formula  space group  system  functional  calculated band gap [eV]
tetragonal Zn2Rh4TiGe  P4/mmm, No. 123  under biaxial strain of -2% in the (001) plane  r2SCAN  0.00